{"formula": "HgIrCu2", "sg": "P4/mmm", "xc": "PBEsol", "cell volume V (4 atoms) [Å³]": 56.07}
{"formula": "TiZn2ON2", "sg": "Cmc21", "xc": "r2SCAN", "volume of the conventional unit cell (Z = 4) [Å³]": 290.6, "volume per atom [Å³]": 12.11}
{"formula": "NiCuSrF6", "sg": "C2", "xc": "r2SCAN+U", "unit cell volume [Å³]": 251.6, "number of formula units Z": 2, "volume per atom [Å³]": 13.98}
{"formula": "Mg4ZnO5", "sg": "Cmcm", "xc": "r2SCAN", "volume of the conventional unit cell [Å³]": 440.8, "number of atoms in the cell": 40}
{"formula": "Al2Mg2Ca", "sg": "I4/mmm", "xc": "r2SCAN", "unit cell volume [Å³]": 241.1, "number of formula units Z": 2, "volume per atom [Å³]": 24.11}
{"formula": "NbS2Cl2", "sg": "C2/m", "xc": "B3LYP", "remark": "it relaxed far from the starting structure", "unit-cell volume [Å³]": 765.8, "number of formula units Z": 4, "volume per atom [Å³]": 38.29}
{"formula": "MoF3", "sg": "P4/mmm", "xc": "r2SCAN", "unit cell volume (Z = 4) [Å³]": 276.0, "volume per atom [Å³]": 17.25}
{"formula": "PdSb2", "sg": "Pa-3", "xc": "PET-OMat-S (machine-learned potential)", "unit cell volume (12 atoms) [Å³]": 283.5}
{"formula": "CrGaCuO4", "sg": "P4122", "xc": "r2SCAN+U", "unit-cell volume (Z = 4) [Å³]": 285.3}
{"formula": "Y2O3", "sg": "Pbcn", "xc": "PBE", "volume of the conventional unit cell (20 atoms) [Å³]": 285.9}
{"formula": "Se", "sg": "P3121", "xc": "LDA", "unit-cell volume (3 atoms) [Å³]": 68.75, "volume per atom [Å³]": 22.92}
{"formula": "Ga2SiO5", "sg": "Pnnm", "xc": "HSE06", "cell volume (32 atoms) [Å³]": 373.4, "volume per atom [Å³]": 11.67}